Calculated properties

- Ba3Ti2SnO9 (P4/mmm): MACE-MPA-0 (machine-learned potential) cell volume V (15 atoms) 203.9 Å³
- BaCu₃MnN₃ (P6̄m2, #187): DFT-r2SCAN cell volume V 118.5 Å³, number of formula units Z 1
- MnP₂ (Pnnm, #58): DFT-r2SCAN cell volume V 81.42 Å³, number of formula units Z 2
- ScIn₂BN₄ (C2/m, #12): MACE-MPA-0 (machine-learned potential) cell volume V 179.7 Å³, number of formula units Z 2
- W₂Ir₂PtB₅ (Imm2, #44): DFT-r2SCAN cell volume V 215.4 Å³, number of formula units Z 2, volume per atom 10.77 Å³
- Sr₃In₁₁ (Immm, #71): r2SCAN+rVV10 cell volume V 780.1 Å³, number of formula units Z 2
- Ca₆Mg₃AgAu₂ (Cmmm, #65): DFT-r2SCAN cell volume V (Z = 2) 657.9 Å³
- BiInF₆ (R3̄, #148): PET-MAD-S 1.6 (machine-learned potential) cell volume V (hexagonal axes, 24 atoms) 391.3 Å³
- YCo₃Cu₂ (P6/mmm, #191): DFT-r2SCAN cell volume V 84.48 Å³, number of formula units Z 1, volume per atom 14.08 Å³
- CoAs₂O₆ (P3̄1m, #162): SevenNet-l3i5 (machine-learned potential) (remark: not the ground state) cell volume V 92.97 Å³, number of atoms in the cell 9, volume per atom 10.33 Å³
- Ti₂CrH₆ (I4/mmm, #139): DFT-PBE cell volume V (Z = 2) 119.3 Å³, volume per atom 6.630 Å³
- HfTa₄ (Fmmm, #69): SevenNet-0 (machine-learned potential) cell volume V 378.3 Å³, number of formula units Z 4
- Nb₅V₅Ge₆ (Amm2, #38): DFT-r2SCAN cell volume V (32 atoms) 488.3 Å³
- BaSnTeS (P4/nmm, #129): r2SCAN+rVV10 cell volume V 259.7 Å³, number of atoms in the cell 8
- Na₃ZnO(PO₄) (P2₁/c, #14): DFT-r2SCAN cell volume V 520.4 Å³, number of atoms in the cell 40
- Cu₂In₃Sn (Cmmm, #65): DFT-r2SCAN cell volume V 255.6 Å³, number of atoms in the cell 12
- HfMo₇ (Im3̄m, #229): DFT-r2SCAN cell volume V (16 atoms) 257.9 Å³
- CuAl₅ (C2/m, #12): MACE-MPA-0 (machine-learned potential) cell volume V (Z = 2) 187.2 Å³, volume per atom 15.60 Å³
- Cs2CoMn2Te4 (P4222): r2SCAN+rVV10 cell volume V (18 atoms) 603.4 Å³
- ferroelectric LiTaO₃ (R3c, #161): DFT-PBE cell volume V (hexagonal axes, 30 atoms) 324.7 Å³
- YZrGe (I4/mmm): DFT-PBEsol cell volume V 265.5 Å³, number of atoms in the cell 12
- Ni4FeRu3 (R-3m): CHGNet 0.3.0 (machine-learned potential) cell volume V (hexagonal axes) 291.4 Å³, number of atoms in the cell 24
- ordered Sn₀.₃₇₅Si₀.₆₂₅ (Amm2, #38): PET-OMat-S (machine-learned potential) cell volume V (16 atoms) 410.8 Å³
- Sc₆PtS₂ (P6̄2m, #189): DFT-HSE06 cell volume V (Z = 1) 172.0 Å³
- Hf2S3Se (Pm): vdW-DF3-opt1 cell volume V (6 atoms) 135.5 Å³, volume per atom 22.58 Å³
- NiAs-type NiTe: PET-OMat-S (machine-learned potential) cell volume V 73.66 Å³, number of atoms in the cell 4, volume per atom 18.41 Å³
- TaZn₃ (Pm3̄m, #221): DFT-r2SCAN cell volume V (4 atoms) 58.88 Å³
- ZrSiO4 (P-4m2): DFT-r2SCAN cell volume V (Z = 1) 62.03 Å³
- Si3CGe2 (P3m1): DFT-PBEsol cell volume V 103.9 Å³, number of formula units Z 1, volume per atom 17.31 Å³
- MnZnGe (P4/nmm, #129): DFT-r2SCAN cell volume V (6 atoms) 93.24 Å³
- ordered Cd₀.₇₅Hg₀.₂₅Te (R3m, #160): Stillinger-Weber (force field) cell volume V (hexagonal axes) 813.9 Å³, number of atoms in the cell 24, volume per atom 33.91 Å³
- Sr3PbO4 (Pm-3m): DFT-r2SCAN cell volume V 138.1 Å³, number of formula units Z 1